Calculated properties

r2SCAN run on Be2CdSe3 (#43) finished: root-mean-square displacement of cadmium atoms along a at 298 K = 0.109 Å, RMS atomic displacement (Cd, b axis, 298 K) = 0.109 Å, r.m.s. amplitude of thermal vibration of Cd along the c-axis at T = 298 K = 0.117 Å, root-mean-square displacement of beryllium atoms along a at 298 K = 0.105 Å, RMS atomic displacement (Be, b axis, 298 K) = 0.100 Å, r.m.s. amplitude of thermal vibration of Be along the c-axis at T = 298 K = 0.102 Å
r2SCAN run on CaPt2Zn3 (#191) finished: electric field gradient (EFG) Vzz at calcium nuclei = 6.65 ×10²¹ V/m², Ca-site field-gradient asymmetry parameter = 0.00, magnitude of the Ca quadrupole coupling constant = 6.56 MHz, highest Ca NQR frequency = 1.41 MHz, electric field gradient (EFG) Vzz at zinc nuclei = 9.54 ×10²¹ V/m², Zn-site field-gradient asymmetry parameter = 0.46
r2SCAN run on AsCePd (#194) finished: ωp = 0.66 eV, √⟨v_F²⟩ = 1.79 ×10⁵ m/s, ρλ = 259 ×10⁻¹⁶ Ω m², minimum plasma frequency = 0.59 eV, max. plasma freq. = 0.70 eV, best-axis ρλ = 250 ×10⁻¹⁶ Ω m²
r2SCAN+rVV10 with HSE06 band edges run on vertical PtSTe/W0.5Mo0.5Se2 heterostructure of monolayers (remark: this method failed a lab check: barrier for holes) finished: valence band offset Ev(Mo0.5W0.5Se2) − Ev(PtSTe) = -0.406 eV